First-principles data

r²SCAN+rVV10 predicts that Al2InN2Sb (P3m1) has a unit cell volume of 106.8 Å³ and a number of formula units Z of 1. r2SCAN gives Nb4W2CoAg (R-3m) a volume of the conventional unit cell (hexagonal axes, 24 atoms) of 398.6 Å³. PBEsol predicts that cubic HfSrO3 (Pm-3m) has a volume of the conventional unit cell (5 atoms) of 68.88 Å³ and a volume per atom of 13.78 Å³. PBEsol gives Ga3IrMg3Ge2 (P-62m) a conventional cell volume of 156.9 Å³, a number of formula units Z of 1 and a volume per atom of 17.44 Å³. PET-OMat-S (machine-learned potential) predicts that ZnHgTe2 (R3m) has a unit cell volume (hexagonal axes) of 397.7 Å³ and a number of atoms in the cell of 12. EAM (force field) predicts that Ni3Co3Fe2 (P4mm) has a cell volume of 89.40 Å³ and a number of atoms in the cell of 8. mBEEF gives VSc2AsO8 (I-4m2) a unit cell volume (Z = 2) of 285.7 Å³. PBEsol predicts that NbMoCo8Al2 (P3m1) has a cell volume V of 140.1 Å³, a number of formula units Z of 1 and a volume per atom of 11.68 Å³. r2SCAN predicts that CaNiCuP2 (I-4m2) has a cell volume V of 146.3 Å³ and a number of atoms in the cell of 10. PET-OMat-S (machine-learned potential) predicts that Al5In3P8 (Cm) has a unit-cell volume of 728.1 Å³ and a number of atoms in the cell of 32. r²SCAN+U predicts that FeLiO2 (P-4n2) has a volume of the conventional unit cell (8 atoms) of 71.52 Å³. PBEsol gives Sn2PbS3 (Immm) a cell volume (12 atoms) of 291.9 Å³ and a volume per atom of 24.32 Å³. PET-OMat-S (machine-learned potential) predicts that AuLi2As (P6_3/mmc) has a unit cell volume (8 atoms) of 137.2 Å³. PBEsol predicts that W2RuAl3 (P63/mmc) has a unit-cell volume of 170.6 Å³ and a number of atoms in the cell of 12. SG4 gives BiSnIn2Cu4 (Pmm2) a volume of the conventional unit cell (8 atoms) of 149.8 Å³. SevenNet-0 (machine-learned potential) predicts that Dy2O3 (P-3m1) has a cell volume V of 68.95 Å³ and a number of atoms in the cell of 5. rev-vdW-DF2 gives PtMnS4 (P2/m) (remark: doubtful: it relaxed to a cell whose proportions differ from the given one's by over 8%) a unit cell volume of 106.7 Å³ and a number of formula units Z of 1. MS-B86bl gives GeO2 (Pnma) a cell volume (12 atoms) of 124.6 Å³. LDA gives inverse spinel Mg2SnO4 (Imma) a unit-cell volume of 318.2 Å³, a number of formula units Z of 4 and a volume per atom of 11.37 Å³. r2SCAN predicts that Sc2InY2N5 (C2/m) has a cell volume V of 259.6 Å³ and a number of formula units Z of 2. PBEsol gives wurtzite ZnS (P63mc) a unit cell volume of 76.66 Å³ and a number of formula units Z of 2. r2SCAN gives LiSc3Pu3S8 (R-3m) a unit-cell volume (hexagonal axes, 45 atoms) of 939.2 Å³. r2SCAN predicts that OsPbTl2O6 (R-3) has a volume of the conventional unit cell (hexagonal axes, Z = 3) of 462.3 Å³. r2SCAN predicts that SnRh2Li6 (P6/mmm) has a unit-cell volume (Z = 1) of 130.3 Å³. GFN1-xTB (tight binding) predicts that Al4InBAs6 (P3m1) has a unit cell volume of 251.5 Å³ and a number of atoms in the cell of 12. MACE-MPA-0 (machine-learned potential) predicts that Co2GeSi (P2_1/m) has a volume of the unit cell of 99.08 Å³ and a number of formula units Z of 2. r2SCAN predicts that W2Ti3O12 (Pbcn) has a unit-cell volume of 1117 Å³ and a number of atoms in the cell of 68. r²SCAN0 gives Al3Sc5N8 (Pmmm) a cell volume V of 163.5 Å³ and a number of formula units Z of 1. r²SCAN+rVV10 gives Mo3N4 (C2/m) a unit cell volume (Z = 12) of 852.6 Å³. r2SCAN predicts that Ni6Ge2P (P-6) has a volume of the unit cell (Z = 1) of 104.4 Å³ and a volume per atom of 11.60 Å³. HSE06 predicts that V2NbC (Cmcm) has a unit cell volume (16 atoms) of 186.4 Å³. r2SCAN predicts that Cu2SrF8 (I422) has a unit-cell volume (Z = 2) of 320.5 Å³ and a volume per atom of 14.57 Å³.